Calculated properties

At the a learned potential, quasi-harmonic to first order, on a structure that the potential relaxed and DFT didn't level, orthorhombic AlRhTa2O8 (Imm2) shows a thermal expansion along c at 300 K by a learned potential of 5.5 10⁻⁶/K.
According to HSE06@PBE, trigonal HgBeS2 (P3m1) has a computed smallest direct gap of 1.807 eV.
According to r2SCAN+D4, triclinic Ti4O2N3F3 (P1) has a net magnetic moment of 0.00 μB/atom.
At the DFT (PBEsol) level, CdHgSeTe (P3m1) shows an elastic constant C44 of 11.37 GPa, a Poisson's ratio (Hill average) of 0.365, a longitudinal speed of sound in a polycrystal of 3.044 km/s, a transverse speed of sound in a polycrystal of 1.405 km/s and an elastic Debye temperature of 149.2 K.